TmRuGa3 (Pm-3m) by r²SCAN => bare Drude plasma energy 3.70 eV, position of the lowest plasmon resonance 16.99 eV, percentage of solar radiation absorbed by an opaque slab 47 %, T_lum (film thickness 10 nm) 19 %, mean imaginary part of the interband dielectric function from 800 to 2500 nm 22
alpha-scandium by r²SCAN => bare Drude plasma energy 3.18 eV, minimum unscreened ħω_p over polarizations 2.80 eV, position of the lowest plasmon resonance 6.99 eV, percentage of solar radiation absorbed by an opaque slab 46 %, T_lum (film thickness 10 nm) 24 %, width of the hyperbolic region 0.00 eV
Zr2GaC MAX phase by r²SCAN => bare Drude plasma energy 3.96 eV, minimum unscreened ħω_p over polarizations 1.95 eV, percentage of solar radiation absorbed by an opaque slab 49 %, T_lum (film thickness 10 nm) 29 %, mean imaginary part of the interband dielectric function from 800 to 2500 nm 21
Ce1 Ga3 Pd2 (P6/mmm) by r²SCAN => bare Drude plasma energy 4.33 eV, position of the lowest plasmon resonance 13.93 eV, plasmonic quality factor −ε1/ε2 at 633 nm 0.39, percentage of solar radiation absorbed by an opaque slab 39 %, T_lum (film thickness 10 nm) 32 %, mean imaginary part of the interband dielectric function from 800 to 2500 nm 29
La4Ni2Cu5 (P2/m) by r²SCAN => bare Drude plasma energy 3.30 eV, minimum unscreened ħω_p over polarizations 3.03 eV, position of the lowest plasmon resonance 9.71 eV, plasmonic quality factor −ε1/ε2 at 633 nm 0.26, percentage of solar radiation absorbed by an opaque slab 39 %, T_lum (film thickness 10 nm) 27 %
Ag6 Ba1 Ga2 (P4/mmm) by r²SCAN => bare Drude plasma energy 5.09 eV, minimum unscreened ħω_p over polarizations 4.68 eV, position of the lowest plasmon resonance 7.51 eV, plasmonic quality factor −ε1/ε2 at 633 nm 0.77, percentage of solar radiation absorbed by an opaque slab 31 %, T_lum (film thickness 10 nm) 32 %
Al1 Ru1 Sc2 (P4/mmm) by r²SCAN => bare Drude plasma energy 4.37 eV, minimum unscreened ħω_p over polarizations 4.13 eV, position of the lowest plasmon resonance 13.99 eV, percentage of solar radiation absorbed by an opaque slab 47 %, T_lum (film thickness 10 nm) 24 %, width of the hyperbolic region 0.06 eV
Ag1 Sc4 (I4/mmm) by r²SCAN => bare Drude plasma energy 3.19 eV, minimum unscreened ħω_p over polarizations 2.54 eV, position of the lowest plasmon resonance 12.23 eV, plasmonic quality factor −ε1/ε2 at 633 nm 0.06, percentage of solar radiation absorbed by an opaque slab 46 %, T_lum (film thickness 10 nm) 35 %
Al2 In1 Pd8 (C2/m) by r²SCAN => bare Drude plasma energy 5.46 eV, minimum unscreened ħω_p over polarizations 5.11 eV, plasmonic quality factor −ε1/ε2 at 633 nm 0.48, percentage of solar radiation absorbed by an opaque slab 34 %, T_lum (film thickness 10 nm) 29 %, width of the hyperbolic region 0.00 eV
Cu1 La4 Pt3 (Pmm2) by r²SCAN => bare Drude plasma energy 4.56 eV, minimum unscreened ħω_p over polarizations 3.76 eV, position of the lowest plasmon resonance 11.23 eV, percentage of solar radiation absorbed by an opaque slab 44 %, T_lum (film thickness 10 nm) 36 %, width of the hyperbolic region 0.00 eV
Ir1 Ni2 Y6 (Immm) by r²SCAN => bare Drude plasma energy 1.73 eV, minimum unscreened ħω_p over polarizations 1.51 eV, position of the lowest plasmon resonance 12.34 eV, percentage of solar radiation absorbed by an opaque slab 44 %, T_lum (film thickness 10 nm) 23 %, width of the hyperbolic region 0.00 eV
Ba2 Rh1 Zn2 (C2/m) by r²SCAN => bare Drude plasma energy 2.64 eV, minimum unscreened ħω_p over polarizations 2.42 eV, position of the lowest plasmon resonance 8.93 eV, plasmonic quality factor −ε1/ε2 at 633 nm 0.17, percentage of solar radiation absorbed by an opaque slab 44 %, T_lum (film thickness 10 nm) 30 %
Ga1 Sr2 Zn1 (P2_1/m) by r²SCAN => bare Drude plasma energy 2.90 eV, minimum unscreened ħω_p over polarizations 2.13 eV, position of the lowest plasmon resonance 10.19 eV, plasmonic quality factor −ε1/ε2 at 633 nm 0.39, percentage of solar radiation absorbed by an opaque slab 43 %, T_lum (film thickness 10 nm) 43 %
Sb2 Sc5 Si2 (Cmce) by r²SCAN => bare Drude plasma energy 1.92 eV, minimum unscreened ħω_p over polarizations 1.29 eV, position of the lowest plasmon resonance 15.77 eV, percentage of solar radiation absorbed by an opaque slab 53 %, T_lum (film thickness 10 nm) 31 %, width of the hyperbolic region 0.00 eV
Ge2 Nb2 V1 (P4/mbm) by r²SCAN => bare Drude plasma energy 2.93 eV, minimum unscreened ħω_p over polarizations 2.84 eV, position of the lowest plasmon resonance 19.85 eV, percentage of solar radiation absorbed by an opaque slab 43 %, T_lum (film thickness 10 nm) 24 %, width of the hyperbolic region 0.00 eV
Pd1 Ru1 Te4 (P2_1/c) by r²SCAN => bare Drude plasma energy 2.88 eV, minimum unscreened ħω_p over polarizations 2.50 eV, position of the lowest plasmon resonance 18.74 eV, percentage of solar radiation absorbed by an opaque slab 50 %, T_lum (film thickness 10 nm) 25 %, width of the hyperbolic region 0.00 eV
Al12 Ga1 Zn6 (R-3) by r²SCAN => bare Drude plasma energy 9.77 eV, minimum unscreened ħω_p over polarizations 9.68 eV, position of the lowest plasmon resonance 15.21 eV, plasmonic quality factor −ε1/ε2 at 633 nm 1.0, percentage of solar radiation absorbed by an opaque slab 11 %, T_lum (film thickness 10 nm) 7 %
C2 N1 Se3 Zr6 (C2/m) by r²SCAN => bare Drude plasma energy 3.45 eV, minimum unscreened ħω_p over polarizations 1.18 eV, position of the lowest plasmon resonance 19.55 eV, percentage of solar radiation absorbed by an opaque slab 51 %, T_lum (film thickness 10 nm) 45 %, width of the hyperbolic region 0.07 eV